{"formula": "Ba₂CaCu₂MoO₈", "sg": "P4/mmm", "xc": "r²SCAN+U", "Ba 5d contribution to N(EF) in states per eV per Ba atom": 0.003, "Ca 3d contribution to N(EF) in states per eV per Ca atom": 0.004, "Cu 3d contribution to N(EF) in states per eV per Cu atom": 0.13, "Mo 4d contribution to N(EF) in states per eV per Mo atom": 0.20, "O 2p contribution to N(EF) in states per eV per O atom": 0.12}
{"formula": "CuSr", "sg": "Cmcm", "xc": "SevenNet-0 (machine-learned potential)", "remark": "without LO-TO splitting", "maximum zone-center phonon frequency (no LO-TO splitting) [cm⁻¹]": 168}
{"formula": "F₆MoNaPb", "sg": "P3̄1c", "xc": "r²SCAN+U", "volume per atom [A^3/atom]": 16.0}
{"formula": "Sr4PbS5", "sg": "I4/m", "case": "(110) surface, 13.3 Å film", "xc": "HSE", "E_vac − E_VBM [eV]": 4.33}
{"formula": "BiLa₅Pd₂", "sg": "I4/mcm", "xc": "r²SCAN", "remark": "metallic, and in good metals electrons carry most of the heat", "Pugh ratio (K/G)": 4.54, "longitudinal sound velocity [km/s]": 2.92, "transverse sound velocity [km/s]": 1.20, "Debye velocity [km/s]": 1.36, "TD [K]": 130, "minimum lattice contribution to the thermal conductivity [W/m-K]": 0.30}
{"formula": "Mo₃P", "sg": "I4̄2m", "xc": "r²SCAN", "plasma frequency along the a axis [eV]": 2.5, "ħω_p,c [eV]": 3.0}
{"formula": "Cs₄F₁₂Mg₃Pb", "sg": "R3̄m", "xc": "r²SCAN", "volume per atom [A^3/atom]": 17.8}
{"formula": "AsLa₂Pd₂Si", "sg": "P6̄m2", "xc": "r²SCAN", "n(La 5d) per atom summed over filled states": 1.9, "DOS-weighted average of E − EF over occupied La 5d states [eV]": -2.40, "n(La 4f) per atom summed over filled states": 0.2, "DOS-weighted average of E − EF over occupied La 4f states [eV]": -1.61, "n(Pd 4d) per atom summed over filled states": 9.2, "DOS-weighted average of E − EF over occupied Pd 4d states [eV]": -3.22}